DFT-HSE06 run on Au2CuSn4 in C2/m finished: volume of the unit cell (Z = 2) = 319.4 Å³
DFT-PBEsol run on CsRbSnF6 in P3m1, trigonal finished: unit cell volume (Z = 1) = 162.4 Å³
rVV10 run on BiSb3Te6 in Cm, monoclinic finished: unit-cell volume = 702.1 Å³, number of atoms in the cell = 20, volume per atom = 35.11 Å³
DFT-r2SCAN run on Cr5B2P in I4/mcm finished: cell volume V = 321.9 Å³, number of formula units Z = 4
AM05 run on PdAu in R-3m, rhombohedral finished: unit cell volume (hexagonal axes, Z = 3) = 94.70 Å³
PET-OMAD-S (machine-learned potential) run on CuBiS2 in I-42d, tetragonal finished: unit cell volume (16 atoms) = 375.4 Å³
DFT-PBEsol run on La4CuAlO8 in C2/m, monoclinic finished: volume of the conventional unit cell (Z = 2) = 373.8 Å³, volume per atom = 13.35 Å³
r2SCAN+rVV10 run on PdVSe5 in Cmcm, orthorhombic finished: cell volume = 593.3 Å³, number of atoms in the cell = 28
DFT-r2SCAN run on ScAu8Ga2 in C2/m, monoclinic finished: volume of the conventional unit cell = 397.1 Å³, number of formula units Z = 2
PET-MAD-S 1.6 (machine-learned potential) run on ordered Hf0.4Zr0.6N in I4/mmm, tetragonal finished: volume of the conventional unit cell (20 atoms) = 239.0 Å³
optB88-vdW run on half-Heusler LaPdBi finished: conventional cell volume = 334.8 Å³, number of atoms in the cell = 12
r2SCAN+SOC run on IrPt3 in Pmmm, orthorhombic finished: unit cell volume (4 atoms) = 60.12 Å³, volume per atom = 15.03 Å³
PET-OMat-S (machine-learned potential) run on Sc3BiSbTe in C2/c, monoclinic finished: unit cell volume = 628.8 Å³, number of atoms in the cell = 24
PW91 run on Pt2In3 in P-3m1, trigonal finished: unit cell volume = 103.6 Å³, number of formula units Z = 1, volume per atom = 20.73 Å³
PET-OMAD-S (machine-learned potential) run on In4SbAs3 in P-43m, cubic finished: cell volume = 238.3 Å³, number of formula units Z = 1
SevenNet-l3i5 (machine-learned potential) run on Sc2InGaO6 in R3 finished: cell volume V (hexagonal axes) = 354.4 Å³, number of formula units Z = 3
DFT-r2SCAN run on Fe6PdPt3Ni4 in P1, triclinic finished: volume of the conventional unit cell (14 atoms) = 177.5 Å³, volume per atom = 12.68 Å³
DFT-r2SCAN run on Ag5AuTe3 in C2/c finished: cell volume V (Z = 4) = 873.7 Å³
DFT-r2SCAN run on ScZnSi in P63/mmc, hexagonal finished: unit cell volume (Z = 4) = 203.2 Å³
r2SCAN+rVV10 run on BiFeO in P2/c, monoclinic finished: volume of the unit cell = 220.7 Å³, number of formula units Z = 4
PET-MAD-S 1.6 (machine-learned potential) run on NaTlGeF6 in F-43m, cubic finished: unit-cell volume (Z = 4) = 565.4 Å³
TM run on Ca2VO4 in I4/mmm, tetragonal finished: unit-cell volume = 167.8 Å³, number of formula units Z = 2
DFT-r2SCAN run on Cu2Au4O3 in C2, monoclinic finished: volume of the unit cell = 1191 Å³, number of atoms in the cell = 90
DFT-r2SCAN run on LuNi4As2 in P42/mnm, tetragonal finished: conventional cell volume (Z = 2) = 189.4 Å³